Simulation summary

- MnPrSi (#129): DFT (PBEsol) magnetization M 1.30 μB/atom
- Sr3Bi2S4Te2 (R-3m): HSE06+D3(BJ) (remark: without LO-TO splitting) highest Γ-point phonon frequency 285 1/cm
- tetragonal WSi₂(110)/fluorite ThO₂(111) interface: r2SCAN+rVV10 (remark: this method failed a lab check: work of separation) W_sep 1.14 J/m^2
- CuYOSe (#129), Se vacancy: r2SCAN with HSE06 band edges 0–0 transition energy for hole capture starting from charge state -1 2.00 eV, Franck–Condon shift for hole capture at charge -1 0.49 eV, average phonon energy ⟨ħω⟩ for hole trapping at a defect of charge -1 17 meV, lower-bound estimate of the Huang–Rhys parameter S for hole trapping in charge state -1 27.9, PL peak position for radiative hole capture by the -1 charge state 1.52 eV
- amorphous B₀.₉Hf₀.₁O₁.₅₅ on a GaN substrate: r2SCAN with hybrid band edges (remark: a learned potential made the glass; this method failed a lab check: barrier for electrons) CBO (insulator relative to the semiconductor) 4.372 eV
- PaCe₃Na₄Te₈ (#166): r2SCAN+rVV10 calculated band-gap energy (incl. SOC) 0.00 eV
- Ba3Sr3As4P2 (P-62m): r2SCAN+SOC (remark: The undoped crystal's own electrons and holes change the coefficient by 10 μV/K or more up to 10¹⁸ per cm³ at 600 K and up to 10¹⁹ at 900 K, and the second set's often at heavier doping and lower temperature too. Those values, of which some even have their sign reversed, hang on the gap, and on giving electrons and holes the same relaxation time. r2SCAN usually makes a gap too narrow. HSE06 gives these bands a gap of 0.87 eV) equilibrium electron-hole pair density of the undoped crystal at room temperature 3e+14 cm^-3, equilibrium electron-hole pair density of the undoped crystal at 600 K 2.2e+17 cm^-3, equilibrium electron-hole pair density of the undoped crystal at 900 K 3.1e+18 cm^-3
- ZrHf₃Sb₂As₂ (#164), P3̄m1 chemical order, 20% hetero-pairs: PET-MAD-S 1.6 (machine-learned potential) formation energy per atom -0.97 eV atom⁻¹
- crystalline Mo₃NbC₄/amorphous ZrO₂ gate stack: r2SCAN meta-GGA (remark: a learned potential made the glass) work function of the separated electrode 3.987 eV, unrelaxed work of adhesion 1.450 J/m^2
- Ge5Si11 (Cm), Si vacancy, site 2a at 1.0 0 0.5: DD-RSH-CAM (-/0) acceptor level above the valence band 0.58 eV, (-/0) acceptor level below the conduction band 0.39 eV, (2-/-) double acceptor level above the valence band 0.90 eV, (2-/-) double acceptor level below the conduction band 0.08 eV
- Sn₄Au₂Ca₃ (#12): r2SCAN meta-GGA Ca 3d partial density of states at the Fermi level per eV per Ca atom 0.32, Au 5d partial density of states at the Fermi level per eV per Au atom 0.065, Sn 5s partial density of states at the Fermi level per eV per Sn atom 0.080, Sn 5p partial density of states at the Fermi level per eV per Sn atom 0.34
- InSe(0001) (P6₃/mmc)/trigonal La₂O₂Se(0001) interface, lattice match 2: r2SCAN+rVV10 W_sep 0.295 J/m^2, shortest interatomic distance across the interface 3.12 Å, potential step due to the interface dipole 0.205 eV